First-principles data

When In₅PAs₂Sb₂ in R3m is calculated with PET-MAD-S 1.6 (machine-learned potential), the volume of the conventional unit cell (hexagonal axes) is 910.0 Å³ and the number of formula units Z is 3.

We ran r²SCAN on Ti2CoGa3 in P63/mmc and found that its cell volume V is 172.3 Å³ and its number of formula units Z is 2.

When IrPtBe₂ in Fm3̄m is calculated with GGA-PBE, the volume of the conventional unit cell is 178.6 Å³ and the number of formula units Z is 4.

When HfTa₃P₄ in Pm3̄m is calculated with r²SCAN, the unit cell volume is 131.6 Å³ and the number of atoms in the cell is 8.